crystal; space group; theory; volume [Å³ per atom]
GaGe; #216; GGA-PBEsol; 23.5